Simulation summary

Formula & Space group & Case & Method & Result \\
\hline
Mg2CdZn2Te5 & I-4m2 & - & r2SCAN with spin–orbit coupling & electrical conductivity per relaxation time σ/τ of the undoped material at 900 K 0.00011 ×10¹⁸ per Ω m s \\
Tm(SeO3)Cl & Pnma & temp. 300 K & DFT-r2SCAN & cubic anharmonic force as a percentage of the harmonic force at classical thermal displacements 16; Γ_4ph as a percentage of Γ_total for heat-carrying phonons 19; coherence contribution to lattice thermal conductivity in percent 10 \\
Sb4O7 & P-1 & - & GAM & CBM effective mass 0.92 m0 \\
PaSc & R-3m & - & r2SCAN+rVV10 & mean atomic volume 24 Å³ per atom \\